Computed values

compound  symmetry  method  AFQMC atomization energy per atom [eV atom⁻¹]  correlation share of E_coh [%]
Ga2SiTe  I-42d  AFQMC on cohesion (with the RPA's size correction)  3.443  45